DFT results

LaMo2Si2C (space group P4/mmm) by PBEsol => DOS near E_F (about ±0.2 eV) 0.498 states/eV per atom, G_Hill 109.5 GPa, isotropic Young's modulus in the Voigt–Reuss–Hill (VRH) scheme 273.1 GPa, c11 405.3 GPa, c12 89.07 GPa, c13 86.25 GPa
cubic perovskite BaNbO3 by r²SCAN => ρ_calc 6.70 g/cc, energy above the convex hull of competing phases -19 meV atom⁻¹, cohesive energy 6.51 eV atom⁻¹